First-principles data

formula & symmetry & theory & result \\
\hline
K$_{4}$IO$_{5}$ & I4 & r²SCAN & electron density-of-states effective mass 4.0 m_e; electron effective density of states (Nc) at 300 K 2e+20 per cm³; energy offset of the next same-spin conduction band 3.13 eV; hole effective mass 29 m_e; valence-band density-of-states effective mass 21 m_e; effective density of states in the valence band at 300 K 2.3e+21 per cm³ \\
ordered Rb$_{0.25}$Li$_{0.75}$NO$_{3}$ & R32 & r2SCAN + SOC & valence-band spin splitting 0.00 meV; magnitude of the conduction-band spin splitting 0.00 meV \\